DFT results

With r2SCAN, we obtain for CrAsTe [Pca2₁] an average atomic basin volume of chromium from Bader analysis of 12.2 Å³, an average atomic basin volume of arsenic from Bader analysis of 23.9 Å³ and an average atomic basin volume of tellurium from Bader analysis of 29.3 Å³. With r²SCAN+rVV10, we obtain for NiV₂S₆ [C2/m] a magnitude of the V quadrupole coupling constant of 2.89 MHz and a max. NQR freq. (V) of 0.618 MHz. With r2SCAN, we obtain for NbNi₂Zn₃ [P4/mmm] a B_0 of 165 GPa. With SOGGA, we obtain for Ga₂Al₄P₃Sb₃ [P-4m2] a hole effective mass (harmonic mean over directions) of 0.186 m_0.